NaVF4 (P2_1/c, #14)
functional: PBEsol
volume of the unit cell (Z = 4): 314.4 Å³

Po2TeO6 (P-3m1)
functional: r2SCAN
volume of the unit cell (9 atoms): 119.1 Å³

Sr4PoS3 (Pm-3m)
functional: r2SCAN
volume of the unit cell: 248.3 Å³
number of formula units Z: 1

Mo2CCl2 (P-3m1, #164)
functional: r2SCAN+D4
volume of the unit cell: 83.00 Å³
number of atoms in the cell: 5
volume per atom: 16.60 Å³

Ta4Rh5Zn (P4/mmm, #123)
functional: r2SCAN
volume of the unit cell: 151.8 Å³
number of atoms in the cell: 10

SrPd2CdAl (I-4m2, #119)
functional: TM
volume of the unit cell: 211.8 Å³
number of formula units Z: 2

CsCl-type ScAg
functional: r2SCAN
volume of the unit cell: 39.90 Å³
number of formula units Z: 1

W4S5Se3 (Cm, #8)
functional: GFN1-xTB (tight binding)
volume of the unit cell: 422.3 Å³
number of formula units Z: 2

CoGe2 (Cmce, #64)
functional: PBEsol
volume of the unit cell (Z = 8): 336.2 Å³
volume per atom: 14.01 Å³

In2TeS2 (I4_1md, #109)
functional: r2SCAN+rVV10
volume of the unit cell: 619.4 Å³
number of formula units Z: 4
volume per atom: 30.97 Å³

RbOH (P2_1/m, #11)
functional: PET-OMAD-S (machine-learned potential)
volume of the unit cell: 98.97 Å³
number of formula units Z: 2

Ti3O2F5 (Immm, #71)
functional: r2SCAN
volume of the unit cell (Z = 2): 229.6 Å³